r²SCAN+rVV10 gives the (0001) surface of CaBi2Se4 (space group R-3m) a surface electron affinity at the semilocal level of 4.68 eV and a surface semi-local DFT ionization potential (IP) of 5.75 eV.